First-principles data

Formula & Space group & Method & Result \\
\hline
Y$_4$Pd$_3$Si & Pmm2 & DFT-r2SCAN & single-crystal elastic constant C11 113 GPa; single-crystal elastic constant C12 76.5 GPa; single-crystal elastic constant C13 65.1 GPa; single-crystal elastic constant C22 119 GPa; single-crystal elastic constant C23 79.1 GPa; single-crystal elastic constant C33 125 GPa \\
Ni$_3$IrTe$_8$ & C2/m & r2SCAN+rVV10 & single-crystal elastic constant C11 51.4 GPa; single-crystal elastic constant C12 26.7 GPa; single-crystal elastic constant C13 28.6 GPa; single-crystal elastic constant C22 143 GPa; single-crystal elastic constant C23 47.7 GPa; single-crystal elastic constant C33 143 GPa \\
Y3Au3Al8 & C2/m & DFT-r2SCAN & single-crystal elastic constant C46 -1.9 GPa \\
tantalum ditelluride (TaTe$_2$) & R3m & r2SCAN+rVV10 & single-crystal elastic constant C11 119 GPa; single-crystal elastic constant C12 34.2 GPa; single-crystal elastic constant C13 9.3 GPa; single-crystal elastic constant C33 38.4 GPa; single-crystal elastic constant C44 14.2 GPa; single-crystal elastic constant C14 3.3 GPa \\
LaY$_5$As$_6$ & C2/m & r2SCAN+rVV10 & single-crystal elastic constant C44 68.7 GPa; single-crystal elastic constant C55 68.5 GPa; single-crystal elastic constant C66 54.8 GPa; single-crystal elastic constant C15 -19.2 GPa; single-crystal elastic constant C25 19.0 GPa; single-crystal elastic constant C35 0.0 GPa \\
Ba$_4$CaCu$_3$O$_9$ & Pm$\bar{3}$n & DFT-r2SCAN & single-crystal elastic constant C11 198 GPa; single-crystal elastic constant C12 57.9 GPa; single-crystal elastic constant C44 41.8 GPa \\
Ag$_6$TaNbS$_8$ & P$\bar{4}$m2 & r2SCAN+rVV10 & single-crystal elastic constant C11 40.4 GPa; single-crystal elastic constant C12 27.9 GPa; single-crystal elastic constant C13 10.6 GPa; single-crystal elastic constant C33 57.9 GPa; single-crystal elastic constant C44 6.2 GPa; single-crystal elastic constant C66 23.6 GPa \\
Hg$_3$TeS$_2$ & Cc & r2SCAN+rVV10 & single-crystal elastic constant C11 76.2 GPa; single-crystal elastic constant C12 45.0 GPa; single-crystal elastic constant C13 39.7 GPa; single-crystal elastic constant C22 74.5 GPa; single-crystal elastic constant C23 41.7 GPa; single-crystal elastic constant C33 77.8 GPa \\
YSc$_2$Zr$_3$N$_6$ & C2/m & DFT-r2SCAN & single-crystal elastic constant C44 170 GPa; single-crystal elastic constant C55 169 GPa; single-crystal elastic constant C66 166 GPa; single-crystal elastic constant C15 -12.4 GPa; single-crystal elastic constant C25 11.5 GPa; single-crystal elastic constant C35 0.9 GPa \\
Zr$_2$Ti$_3$Sn$_4$ & P2$_1$/c & DFT-r2SCAN & single-crystal elastic constant C46 -3.2 GPa \\
La$_2$Pd$_2$Zn$_{15}$ & R$\bar{3}$m & DFT-r2SCAN & single-crystal elastic constant C11 164 GPa; single-crystal elastic constant C12 60.2 GPa; single-crystal elastic constant C13 57.9 GPa; single-crystal elastic constant C33 146 GPa; single-crystal elastic constant C44 37.6 GPa; single-crystal elastic constant C14 -1.5 GPa \\
BaCa$_2$CuF$_8$ & P$\bar{1}$ & DFT-r2SCAN & single-crystal elastic constant C11 111 GPa; single-crystal elastic constant C12 56.4 GPa; single-crystal elastic constant C13 51.1 GPa; single-crystal elastic constant C22 89.5 GPa; single-crystal elastic constant C23 42.6 GPa; single-crystal elastic constant C33 103 GPa \\
BiMg$_2$O$_4$ & C2/m & DFT-r2SCAN & single-crystal elastic constant C11 153 GPa; single-crystal elastic constant C12 78.8 GPa; single-crystal elastic constant C13 82.2 GPa; single-crystal elastic constant C22 213 GPa; single-crystal elastic constant C23 94.3 GPa; single-crystal elastic constant C33 186 GPa \\
CuAuIn$_2$S$_4$ & Fmm2 & DFT-r2SCAN & single-crystal elastic constant C11 133 GPa; single-crystal elastic constant C12 25.8 GPa; single-crystal elastic constant C13 46.2 GPa; single-crystal elastic constant C22 74.9 GPa; single-crystal elastic constant C23 39.3 GPa; single-crystal elastic constant C33 67.8 GPa \\
HZO (HfZrO$_4$) & Cmmm & DFT-r2SCAN & single-crystal elastic constant C44 101 GPa; single-crystal elastic constant C55 107 GPa; single-crystal elastic constant C66 40.1 GPa \\
Er3Ni6Si2 & Im-3m & DFT-r2SCAN & single-crystal elastic constant C11 216 GPa; single-crystal elastic constant C12 94.7 GPa; single-crystal elastic constant C44 93.1 GPa \\
Cu3Au2Si & Cm & DFT-r2SCAN & single-crystal elastic constant C46 1.2 GPa \\
Ca$_2$IrPdP$_2$ & Pmc2$_1$ & DFT-r2SCAN & single-crystal elastic constant C11 114 GPa; single-crystal elastic constant C12 56.6 GPa; single-crystal elastic constant C13 47.7 GPa; single-crystal elastic constant C22 223 GPa; single-crystal elastic constant C23 91.9 GPa; single-crystal elastic constant C33 196 GPa \\
SrMg$_2$In$_6$ & Immm & DFT-r2SCAN & single-crystal elastic constant C44 10.8 GPa; single-crystal elastic constant C55 13.5 GPa; single-crystal elastic constant C66 20.8 GPa \\
C$_8$H$_5$FeNO$_2$S & P2$_1$/m & r2SCAN+rVV10 & single-crystal elastic constant C11 19.6 GPa; single-crystal elastic constant C12 4.3 GPa; single-crystal elastic constant C13 11.1 GPa; single-crystal elastic constant C22 24.6 GPa; single-crystal elastic constant C23 5.2 GPa; single-crystal elastic constant C33 26.7 GPa \\
AlTiW2O8 & P-1 & r2SCAN+U & single-crystal elastic constant C11 381 GPa; single-crystal elastic constant C12 149 GPa; single-crystal elastic constant C13 175 GPa; single-crystal elastic constant C22 376 GPa; single-crystal elastic constant C23 188 GPa; single-crystal elastic constant C33 318 GPa \\
CsOsH2Br8 & P-1 & r2SCAN+rVV10 & single-crystal elastic constant C45 1.2 GPa; single-crystal elastic constant C46 1.0 GPa; single-crystal elastic constant C56 -0.2 GPa \\
CdSiAsP & Cc & DFT-r2SCAN & single-crystal elastic constant C46 -0.4 GPa \\
C$_{20}$H$_{26}$CoF$_8$N$_4$O$_{10}$ & P$\bar{1}$ & r2SCAN+rVV10 & single-crystal elastic constant C44 8.5 GPa; single-crystal elastic constant C55 7.0 GPa; single-crystal elastic constant C66 7.8 GPa; single-crystal elastic constant C14 -1.9 GPa; single-crystal elastic constant C15 -2.0 GPa; single-crystal elastic constant C16 -2.3 GPa \\